Calculations on cubic AcCd (Pm-3m) with r2SCAN yield an energy above the convex hull of 0.0 meV per atom, a cohesion energy of 2.64 eV per atom, a total DOS at the Fermi energy of 1.06 per eV per atom, a γ_bare of 5.00 mJ/(mol K²), a theoretical density of 8.33 g cm⁻³ and a heat of formation with spin-orbit effects included of -0.336 eV per atom.

With a learned potential, harmonic, on a structure that the potential relaxed and DFT didn't, we obtain for orthorhombic Ag2O3Si (Cmc21) an ω_upper/ω_lower of the lowest phonon gap (MLIP, 1 if none) of 1.04, a zero-point vibrational energy (ZPVE) from a machine-learning interatomic potential of 67.0 meV per atom and a vibrational entropy at 298 K from a machine-learning potential of 166.8 J/(mol K). In experiments on Ag2O3Si (P212121), the standard entropy is 177.49 J/(mol K).

Calculations on monoclinic Al3C3Cr4Ta2 (C2/c) with r2SCAN yield an energy above the convex hull of 42 meV per atom, a cohesion energy of 5.60 eV per atom, a total DOS at the Fermi energy of 0.27 per eV per atom, a γ_bare of 7.8 mJ/(mol K²), a theoretical density of 7.97 g cm⁻³ and a heat of formation with spin-orbit effects included of -0.304 eV per atom.

Calculations on double perovskite GdNbO6Sr2 with r2SCAN yield a constant-volume heat capacity at 50 K of 44 J/(mol K), a constant-volume heat capacity at 100 K of 104 J/(mol K), a constant-volume heat capacity at 200 K of 174 J/(mol K), a constant-volume heat capacity at 298 K of 206 J/(mol K), a constant-volume heat capacity at 600 K of 236 J/(mol K) and a constant-volume heat capacity at 1000 K of 245 J/(mol K).

With PBEsol, we obtain for GaAlN2 (P3m1) a lowest zone-center optical phonon frequency (negative if imaginary) of 181.2 cm^-1, an average linear CTE at 300 K of 3.369 ppm/K, a CTE perpendicular to c at 300 K of 3.483 ppm/K, a CTE ∥ c at 300 K of 3.143 ppm/K, a mean Gruneisen parameter ⟨γ⟩ (300 K) of 0.786 and a C_P(T = 300 K) of 66.40 J/(mol K).

With r2SCAN, we obtain for tetragonal Cu3Hf5 (P4/mmm) an energy above the convex hull of 33 meV per atom, a cohesion energy of 5.56 eV per atom, a total DOS at the Fermi energy of 0.65 per eV per atom, a γ_bare of 12.24 mJ/(mol K²), a theoretical density of 12.43 g cm⁻³ and a heat of formation with spin-orbit effects included of -0.131 eV per atom.

Calculations on cubic At6EuFr2Li (Fm-3m) with r2SCAN+rVV10 yield an energy above the convex hull of 17 meV per atom, a total DOS at the Fermi energy of 0.76 per eV per atom, a γ_bare of 17.9 mJ/(mol K²), a theoretical density of 6.61 g cm⁻³ and a heat of formation with spin-orbit effects included of -1.239 eV per atom.

With PBEsol+DMFT, we obtain for Co3Ni2AgIn2 (R3m) an electronic specific heat coefficient C_el/T of 126.24 mJ/(mol K²).

Calculations on monoclinic SrMn4Cm3O12 (Pm) with r2SCAN+U yield an energy above the convex hull of 3 meV per atom, a total DOS at the Fermi energy of 0.10 per eV per atom, a γ_bare of 0.28 ×10⁻⁴ k_B/K per atom, a theoretical density of 8.89 g cm⁻³, a net magnetic moment of 6 μB per formula unit and a heat of formation with spin-orbit effects included of -2.794 eV per atom.

Calculations on B2 MoW (Pm-3m) (1 + 1 superlattice) with PBEsol+DMFT (remark: doubtful: the result may have an error that comes from the set-up or the analysis) yield an electronic specific heat coefficient C_el/T of 2.958 mJ/(mol K²).

With PBEsol+DMFT, we obtain for the (111) surface of Mn8N (Fm-3m) (4.1 Å film) an electronic specific heat coefficient C_el/T of 104.58 mJ/(mol K²).

Calculations on cubic CoCr2Mn (F-43m) with r2SCAN yield an energy above the convex hull of 120 meV per atom, a cohesion energy of 3.71 eV per atom, a total DOS at the Fermi energy of 0.78 per eV per atom, a γ_bare of 7.40 mJ/(mol K²) and a theoretical density of 7.26 g cm⁻³.